{"formula": "Ta6CN2", "sg": "P312", "xc": "PET-MAD-S 1.6 (machine-learned potential)", "cell volume [Å³]": 121.1, "number of formula units Z": 1}
{"formula": "intermetallic SrCaZn", "sg": "P4/nmm", "xc": "AM05", "cell volume (6 atoms) [Å³]": 203.3, "volume per atom [Å³]": 33.88}
{"formula": "Ag3ICl2", "sg": "Cmcm", "xc": "r2SCAN+rVV10", "volume of the conventional unit cell [Å³]": 562.8, "number of formula units Z": 4, "volume per atom [Å³]": 23.45}
{"formula": "CO2", "sg": "Fd-3m", "xc": "WC", "cell volume (Z = 8) [Å³]": 251.6}
{"formula": "InGaAl2N4", "sg": "Cm", "xc": "AM05", "volume of the unit cell [Å³]": 190.0, "number of formula units Z": 2}
{"formula": "Co2FeO4 (iron cobaltite)", "sg": "Imma", "xc": "DFT (r2SCAN)", "cell volume V [Å³]": 277.2, "number of atoms in the cell": 28}
{"formula": "WMoN2 (tungsten molybdenum nitride)", "sg": "P3m1", "xc": "PET-OMAD-S (machine-learned potential)", "conventional cell volume [Å³]": 79.47, "number of atoms in the cell": 8}
{"formula": "W4SSe7", "sg": "P3m1", "xc": "PBE+D3(BJ)", "volume of the unit cell (12 atoms) [Å³]": 234.5, "volume per atom [Å³]": 19.54}
{"formula": "intermetallic CaGa2Bi2", "sg": "R-3m", "xc": "r2SCAN+rVV10", "unit cell volume (hexagonal axes) [Å³]": 442.3, "number of formula units Z": 3}
{"formula": "Zr2SiO6", "sg": "C2/c", "xc": "DFT (r2SCAN)", "cell volume [Å³]": 379.8, "number of formula units Z": 4}
{"formula": "intermetallic SrCaAg", "sg": "Cmcm", "xc": "DFT (r2SCAN)", "unit-cell volume (Z = 4) [Å³]": 411.0, "volume per atom [Å³]": 34.25}
{"formula": "ScAlAs2 (scandium aluminum arsenide)", "sg": "I41/amd", "xc": "DFT (PBEsol)", "volume of the conventional unit cell (16 atoms) [Å³]": 307.7}
{"formula": "Cu2NiF5 (copper nickel fluoride)", "sg": "Cmcm", "xc": "r2SCAN+U", "volume of the unit cell (Z = 4) [Å³]": 409.9, "volume per atom [Å³]": 12.81}
{"formula": "intermetallic Pd2Ni3In2", "sg": "C2/m", "xc": "HSEsol", "cell volume [Å³]": 194.9, "number of atoms in the cell": 14}
{"formula": "Li2Cu2CrTe4 (lithium copper chromium telluride)", "sg": "C2/m", "xc": "DFT (r2SCAN)", "unit cell volume [Å³]": 409.8, "number of atoms in the cell": 18, "volume per atom [Å³]": 22.76}
{"formula": "beta-cobalt aluminide", "xc": "DFT (PBEsol)", "unit cell volume [Å³]": 22.49, "number of formula units Z": 1}
{"formula": "W2C (tungsten semicarbide)", "sg": "P4/nmm", "xc": "revTPSS", "unit-cell volume (6 atoms) [Å³]": 72.54}
{"formula": "Ba2TaPt4Si3 (barium tantalum platinum silicide)", "sg": "P-4m2", "xc": "DFT (r2SCAN)", "unit cell volume (Z = 1) [Å³]": 201.1}
{"formula": "HfTiWC2", "sg": "R3m", "xc": "hybrid DFT (HSE06)", "cell volume V (hexagonal axes, Z = 3) [Å³]": 186.1}
{"formula": "Sc3Np(BO3)4", "sg": "C2", "xc": "DFT (r2SCAN)", "unit cell volume [Å³]": 441.6, "number of formula units Z": 2, "volume per atom [Å³]": 11.04}
{"formula": "HfTiCCl2", "sg": "P-3m1", "xc": "r2SCAN+rVV10", "unit cell volume [Å³]": 165.7, "number of formula units Z": 2}
{"formula": "C54 RuAl2", "xc": "DFT (r2SCAN)", "unit cell volume (24 atoms) [Å³]": 329.8, "volume per atom [Å³]": 13.74}
{"formula": "SnO2 (stannic oxide)", "sg": "P6422", "xc": "PBEsol+D3", "unit cell volume (Z = 3) [Å³]": 201.9}
{"formula": "HfGeN2", "sg": "P4/mmm", "xc": "DFT (PBEsol)", "cell volume [Å³]": 137.5, "number of formula units Z": 3}
{"formula": "In3GaP4", "sg": "P-43m", "xc": "MACE-MPA-0+D3(BJ) (machine-learned potential)", "volume of the unit cell [Å³]": 195.8, "number of formula units Z": 1, "volume per atom [Å³]": 24.47}
{"formula": "LaY2HfO (lanthanum yttrium hafnium oxide)", "sg": "P4/mmm", "xc": "SCAN+rVV10", "unit cell volume (5 atoms) [Å³]": 115.1, "volume per atom [Å³]": 23.02}
{"formula": "L12 VRh3", "xc": "hybrid DFT (HSE06)", "volume of the unit cell [Å³]": 52.82, "number of formula units Z": 1, "volume per atom [Å³]": 13.20}
{"formula": "CsHSe", "sg": "P21/m", "xc": "MACE-MPA-0 (machine-learned potential)", "cell volume (6 atoms) [Å³]": 197.4}
{"formula": "θ-tantalum mononitride", "sg": "P-6m2", "xc": "DFT (PBEsol)", "cell volume V [Å³]": 21.31, "number of formula units Z": 1}
{"formula": "SnSi5C6", "sg": "P-4m2", "xc": "PET-MAD-S 1.6 (machine-learned potential)", "volume of the conventional unit cell [Å³]": 134.5, "number of atoms in the cell": 12, "volume per atom [Å³]": 11.21}
{"formula": "CoRuAl2", "sg": "Fm-3m", "xc": "DFT (r2SCAN)", "conventional cell volume [Å³]": 198.2, "number of atoms in the cell": 16, "volume per atom [Å³]": 12.39}
{"formula": "intermetallic Sr2Pt5Cd5", "sg": "Amm2", "xc": "PET-OMAD-S (machine-learned potential)", "volume of the conventional unit cell [Å³]": 492.7, "number of atoms in the cell": 24}